First-principles data

Task: estimate the r2SCAN meta-GGA result for TaMnRh2 [I4/mmm].
Answer: volume of the conventional unit cell 119.0 Å³ and number of atoms in the cell 8

Task: estimate the GGA-PBEsol result for Pb2TiSnO6 [Pmm2].
Answer: volume of the conventional unit cell 135.4 Å³ and number of atoms in the cell 10

Task: estimate the r2SCAN+rVV10 result for MoSe₃ [Cmcm].
Answer: volume of the conventional unit cell (16 atoms) 387.4 Å³

Q: What does r2SCAN meta-GGA give for Zr₂CuSi₄ [Cmcm]?
A: The volume of the conventional unit cell is 448.0 Å³, the number of atoms in the cell is 28 and the volume per atom is 16.00 Å³.

Task: estimate the r2SCAN meta-GGA result for TiV2Mn [Fm-3m] (remark: doubtful: a missing or small moment may come from starting with too little spin, or none).
Answer: volume of the conventional unit cell (Z = 4) 208.2 Å³

Task: estimate the r2SCAN meta-GGA result for Pd₂NiSn₄ [R3̄m].
Answer: volume of the conventional unit cell (hexagonal axes, 21 atoms) 424.7 Å³

Task: estimate the GGA-PBE result for Y₂Co₇B₃ [P6/mmm].
Answer: volume of the conventional unit cell (24 atoms) 278.6 Å³ and volume per atom 11.61 Å³

Q: What does r2SCAN+U give for CoSbF₆ [R3̄]?
A: The volume of the conventional unit cell (hexagonal axes) is 345.4 Å³ and the number of formula units Z is 3.

Q: What does r2SCAN meta-GGA give for Na₂PbHfSe₄ [P2/m]?
A: The volume of the conventional unit cell is 203.1 Å³ and the number of formula units Z is 1.

Q: What does r2SCAN meta-GGA give for srilankite ZrTi₂O₆?
A: The volume of the conventional unit cell is 379.4 Å³ and the number of formula units Z is 4.

Task: estimate the GFN1-xTB (tight binding) result for In3P2As [P3m1].
Answer: volume of the conventional unit cell 162.2 Å³, number of atoms in the cell 6 and volume per atom 27.03 Å³

Task: estimate the r2SCAN meta-GGA result for Ca2Al3O6 [I-43m].
Answer: volume of the conventional unit cell 725.6 Å³ and number of atoms in the cell 44